| crystal | space group | system | functional | remark | result |
|---|---|---|---|---|---|
| LaAl(001) surface | Cmcm, no. 63 | a half-occupied layer of Al termination above La$_2$Al | r2SCAN | - | work function 3.44 eV |
| Ba$_2$CuZnMn$_2$F$_{14}$ | C2/c, no. 15 | - | r2SCAN+U | - | quadrupole coupling size (Cu) 117 MHz; highest NQR line (Cu) 59.5 MHz; field gradient Vzz (Zn) -5.00 ×10²¹ V/m²; field gradient's asymmetry (Zn) 0.72; quadrupole coupling size (Zn) 14.7 MHz; highest NQR line (Zn) 4.08 MHz |
| B2 LiTl(100) on a tetragonal Ba$_3$SiO$_5$(001) substrate | - | - | r2SCAN+rVV10 with HSE06 band edges | this method failed a lab check: a barrier's change between two metals on one substrate | electron barrier 2.17 eV; hole barrier 2.77 eV |
| PbC2O4 | C2/c | +1.6% biaxial strain in the (010) plane | rev-vdW-DF2 | - | energy relative to the unstrained cell 0.940 meV/atom; mean in-plane stress, positive in tension 0.865 GPa |
| LaNi2Zn | Pmmn | - | r2SCAN | - | quadrupole coupling size (Ni) 21.4 MHz; highest NQR line (Ni) 10.8 MHz; field gradient Vzz (Zn) 7.33 ×10²¹ V/m²; field gradient's asymmetry (Zn) 0.34; quadrupole coupling size (Zn) 21.6 MHz; highest NQR line (Zn) 6.35 MHz |
| SiO$_2$ | I$\bar{4}$2d, no. 122 | at 300 kelvin | r2SCAN | - | cubic forces at classical thermal displacements percent of harmonic 12 |
| RuCo$_2$NiAl$_2$ | P3m1, no. 156 | pressurized to 5 GPa | PBEsol | - | net magnetic moment 0.28 μB per atom |
| Ti$_6$PdZn | Pm$\bar{3}$, no. 200 | - | r2SCAN | - | field gradient's asymmetry (Zn) 0.00; quadrupole coupling size (Zn) 0.172 MHz; highest NQR line (Zn) 0.052 MHz |